Simulation summary

[r²SCAN] RuZnSi4 in I4/mcm: partial DOS of Ru 4d states at E_F per eV and Ru atom = 0.074, partial DOS of Zn 3d states at E_F per eV and Zn atom = 0.002, partial DOS of Si 3p states at E_F per eV and Si atom = 0.053
[PET-OMat-S (machine-learned potential)] ZrTa2Fe3 in P4/mmm, -1.2% biaxial strain in the (001) plane: E(ε) − E(0) = 3.929 meV atom⁻¹, half-trace of the in-plane stress tensor (compression negative) = -3.525 GPa
[r²SCAN] CrTiVTe4 in Cm: elastic stiffness C44 = 28.5 GPa, elastic stiffness C55 = 25.2 GPa, elastic stiffness C66 = 32.5 GPa, elastic stiffness C15 = -7.1 GPa, elastic stiffness C25 = 11.9 GPa, elastic stiffness C35 = 8.4 GPa
[r²SCAN] Y2Mn17C3 in R3: partial DOS of Y 4d states at E_F per eV and Y atom = 0.69, partial DOS of Mn 3d states at E_F per eV and Mn atom = 0.75, partial DOS of C 2p states at E_F per eV and C atom = 0.15
[r2SCAN + SOC] chalcopyrite InGaSb2 (remark: The undoped crystal's own electrons and holes change the coefficient by 10 μV/K or more up to 10¹⁸ per cm³ at 300 K, up to 10¹⁹ at 600 K and up to 10¹⁹ at 900 K, and the second set's often at heavier doping and lower temperature too. Those values, of which some even have their sign reversed, hang on the gap, and on giving electrons and holes the same relaxation time. r2SCAN usually makes a gap too narrow. HSE06 gives these bands a gap of 0.39 eV): undoped Seebeck coefficient α at room temperature (scattering rate ∝ DOS) = -92 μV/K, undoped Seebeck coefficient α at 600 K (scattering rate ∝ DOS) = -40 μV/K, undoped Seebeck coefficient α at 900 K (scattering rate ∝ DOS) = -33 μV/K
[LC-ωPBE] Tl2CeP2S7 in P21/c, on the r2SCAN+rVV10 structure: calculated electronic band gap = 8.04 eV
[r²SCAN] RbHg2ScF8 in P-1: distance between the nearest scandium and fluorine atoms = 1.99 angstrom, distance between the nearest mercury and fluorine atoms = 2.11 angstrom, distance between the nearest rubidium and fluorine atoms = 2.71 angstrom
[HSE06+D3] L12 ZrRh3 in Pm-3m: C33 = 416 GPa, C44 = 188 GPa, C66 = 188 GPa
[r²SCAN] Mn4GaAl3 in Pmmm: shear modulus of elasticity = 77.2 GPa, Young modulus = 184 GPa, Poisson ratio (ν) = 0.19, density = 5.51 g/cm^3, bulk modulus = 96.6 GPa, universal anisotropic index = 1.2
[r²SCAN] TiTa2W in P4/mmm: volume = 17.1 Å^3/atom
[r²SCAN] BaRhIn2 in Cmcm, (100) slab, outermost layer BaRhIn2, subsurface BaRhIn2: displacement of surface barium atoms away from the middle of the slab = 0.07 angstrom, displacement of surface rhodium atoms away from the middle of the slab = -0.28 angstrom, displacement of surface indium atoms away from the middle of the slab = -0.03 angstrom
[r²SCAN] AgCrZrS4 in Cm: energy separation to the next valence band of the same spin = 0.06 eV
[HSE06] Ca5MnP4 in Cm: calculated minimum direct band gap = 2.01 eV
[PBEsol] In4AlN2As3 in Cm, silicon dopant on an indium site (Si_In) (next to 4 As), sublattice concentration 1/12: energy of substitution = -0.36 eV
[PBEsol] Mg5HgSSe5 in R3: directional harmonic mean hole mass ⟨1/m_h*⟩⁻¹ = 0.469 m_0
[r2SCAN+U shifted to the HSE06 gap] EuUO3 in Pnma: calculated absorption edge offset above E_g = 0.03 eV, absorption threshold for vertical transitions at α = 10 μm⁻¹ = 2.31 eV, 589 nm absorption coefficient due to k-conserving transitions = 0.42 per μm, ideal solar cell efficiency η (thickness L = 0.5 μm, direct absorption) = 20.0 %
[MS-PBEl] CaPd2GeSi in P4/nmm: density of states within about 0.4 eV of the Fermi energy = 0.470 states/eV per atom
[r2SCAN+rVV10] fluorite-type PtIn2 (111)/rhombohedral MgTiO3 (0001) interface (remark: this method failed a lab check: work of separation): interface separation energy = 0.76 J m⁻²
[MACE-MPA-0 (machine-learned potential)] MnFe3 in Pmma: K_0 = 128 GPa
[r²SCAN] B_Si at the WSi2(110)/Si(001) interface, sheet concentration of 1.12×10¹⁴ atoms/cm² (remark: an idealized interface; this method failed its lab check): n-type SBH modulation by the interfacial dopant, relative to the undoped contact = -0.03 eV
[PBEsol] Be2Si2P3Sb in C2: lowest optical phonon frequency at Γ (imaginary shown as negative) = 128.4 cm^-1
[r2SCAN+rVV10 shifted to the HSE06 gap] ScPaBr6 in C2/m: calculated absorption edge offset above E_g = 0.02 eV, absorption threshold for vertical transitions at α = 10 μm⁻¹ = 1.11 eV, ideal solar cell efficiency η (thickness L = 0.5 μm, direct absorption) = 30.9 %
[r²SCAN] CaZn2F6 in C2/m: linear pressure coefficient of E_g = 24.3 meV/GPa, calculated bandgap volume deformation potential α_V = -1.64 eV, calculated dE_g^dir/d ln V = -2.07 eV, bulk modulus = 67.5 GPa
[r²SCAN] YSc2S4 in Cmmm: shear modulus of elasticity = 52 GPa, Young modulus = 125 GPa
[HSE06 + SOC] AuAsTe in Pca2_1: intrinsic a-axis conductivity per unit relaxation time (σ_a/τ) at T = 600 K = 0.0077 ×10¹⁸ per Ω m s, intrinsic a-axis conductivity per unit relaxation time (σ_a/τ) at T = 900 K = 0.15 ×10¹⁸ per Ω m s, intrinsic electrical conductivity in the b direction divided by the relaxation time at 600 K = 0.0079 ×10¹⁸ per Ω m s, intrinsic electrical conductivity in the b direction divided by the relaxation time at 900 K = 0.15 ×10¹⁸ per Ω m s, undoped electrical conductivity over relaxation time along the c axis at 600 K = 0.0094 ×10¹⁸ per Ω m s, undoped electrical conductivity over relaxation time along the c axis at 900 K = 0.18 ×10¹⁸ per Ω m s
[r2SCAN+SOC] Ba2CaPt7Al2 in C2/m, gallium dopant on an aluminum site (Ga_Al), sublattice concentration 1/6: density of states within about 0.4 eV of the Fermi energy = 0.376 states/eV per atom
[r2SCAN+U shifted to the HSE06 gap] ZnMnP2O7 in P-1: n(589 nm) at 37° from c = 1.70, n(589 nm) at 51° from the a axis = 1.72, refractive index n at 44° from [010] (λ = 589 nm) = 1.72
[r2SCAN+rVV10] rutile-type IrO2 (110)/calcium ferrite-type SrIn2O4 (001) interface (remark: this method failed a lab check: work of separation): interface separation energy = 1.65 J m⁻²
[r2SCAN+rVV10] KNaAuP in P2_1/m: potassium 3p occupation number per atom = 6.0, centroid of the occupied K 3p PDOS (E_VBM = 0) = -14.47 eV, gold 5d occupation number per atom = 9.7, centroid of the occupied Au 5d PDOS (E_VBM = 0) = -4.13 eV, phosphorus 3p occupation number per atom = 4.4, centroid of the occupied P 3p PDOS (E_VBM = 0) = -1.81 eV
[r²SCAN] Ir2In3 in Immm: elastic stiffness C11 = 246 GPa, elastic stiffness C12 = 125 GPa, elastic stiffness C13 = 113 GPa, elastic stiffness C22 = 302 GPa, elastic stiffness C23 = 88.9 GPa, elastic stiffness C33 = 149 GPa
[r2SCAN+rVV10 with HSE06 band edges] Pnnm OsAs2(010) on Fd-3m Si(110), fit 3: hole barrier from OsAs2 into Si = -0.674 eV, electron barrier from Si into OsAs2 = -0.535 eV
[r2SCAN+U] CuCoAlO4 in P4_122 (remark: without LO-TO splitting): top zone-centre optical mode = 707 cm^-1